Calculated properties

According to strained cells' stresses (r2SCAN+rVV10), OsW$_2$Te$_4$ (space group #2) (temperature: 600, bands: hse06, carriers: electrons, doping: 19) has a longitudinal elastic constant c$_l$ (input to AMSET) of 92 GPa.